First-principles data

When Zn₃CoAl₈O₁₆ [P4̄m2, #115] is calculated with r²SCAN+U, the m*_DOS (electrons) is 0.41 m₀, the effective density of states in the conduction band at 300 K is 6.5e+18 cm^-3, the gap to the next-higher conduction band in the same spin channel is 0.17 eV, the mh is 48 m₀, the density of states effective mass of holes is 21 m₀ and the 300 K effective density of valence-band states NV is 2.4e+21 cm^-3.